[r2SCAN+rVV10, quasi-harmonic to first order, at constant pressure, with the electrons' part, if any] zinc-blende CdTe in F-43m: heat capacity at constant pressure at 300 K by r2SCAN = 48.8 J/(mol K) [experiment: heat capacity = 50.2 J/(mol K) (zincblende, 298.15 K)]
[r2SCAN, quasi-harmonic to first order, at constant pressure, with the electrons' part, if any] HfMoGe in Pnma: heat capacity at constant pressure at 300 K by r2SCAN = 71.7 J/(mol K)
[r2SCAN+rVV10, quasi-harmonic to first order, at constant pressure, with the electrons' part, if any] CuSb in P63/mmc: heat capacity at constant pressure at 300 K by r2SCAN = 50.4 J/(mol K)
[r2SCAN, quasi-harmonic to first order, at constant pressure, with the electrons' part, if any] sillimanite (Al2SiO5) in Pnma: heat capacity at constant pressure at 300 K by r2SCAN = 124.0 J/(mol K) [experiment: heat capacity = 124.52 J/(mol K) (sillimanite, 298 K)]
[r2SCAN, quasi-harmonic to first order, at constant pressure, with the electrons' part, if any] NiCu2Zn in P4/mmm: heat capacity at constant pressure at 300 K by r2SCAN = 96.8 J/(mol K)
[r2SCAN, quasi-harmonic to first order, at constant pressure, with the electrons' part, if any] Ti3W2O12 in Pbcn: heat capacity at constant pressure at 300 K by r2SCAN = 318 J/(mol K)
[r2SCAN, quasi-harmonic to first order, at constant pressure, with the electrons' part, if any] zinc-blende BeSe in F-43m: heat capacity at constant pressure at 300 K by r2SCAN = 40.0 J/(mol K)
[r2SCAN, quasi-harmonic to first order, at constant pressure, with the electrons' part, if any] BeAl31As32 in P-43m: heat capacity at constant pressure at 300 K by r2SCAN = 1414 J/(mol K)
[r2SCAN+rVV10, quasi-harmonic to first order, at constant pressure, with the electrons' part, if any] ZrNb3C4 in R-3m: heat capacity at constant pressure at 300 K by r2SCAN = 152.0 J/(mol K)
[r2SCAN, quasi-harmonic to first order, at constant pressure, with the electrons' part, if any] CuBe3AlO5 in P63mc: heat capacity at constant pressure at 300 K by r2SCAN = 151 J/(mol K)
[r2SCAN, quasi-harmonic to first order, at constant pressure, with the electrons' part, if any] ZnAlAsS in R3m: heat capacity at constant pressure at 300 K by r2SCAN = 89.6 J/(mol K)
[r2SCAN, quasi-harmonic to first order, at constant pressure, with the electrons' part, if any] La3AlO6 in Cmc21: heat capacity at constant pressure at 300 K by r2SCAN = 203 J/(mol K)
[r2SCAN, quasi-harmonic to first order, at constant pressure, with the electrons' part, if any] RbRaAs in F-43m: heat capacity at constant pressure at 300 K by r2SCAN = 75.3 J/(mol K)
[r2SCAN, quasi-harmonic to first order, at constant pressure, with the electrons' part, if any] Si7C in P-43m: heat capacity at constant pressure at 300 K by r2SCAN = 152.0 J/(mol K)
[r2SCAN, quasi-harmonic to first order, at constant pressure, with the electrons' part, if any] CeHf3O8 in P1: heat capacity at constant pressure at 300 K by r2SCAN = 236 J/(mol K)
[r2SCAN, quasi-harmonic to first order, at constant pressure, with the electrons' part, if any] SrBi2O6 in P-31m: heat capacity at constant pressure at 300 K by r2SCAN = 180.9 J/(mol K)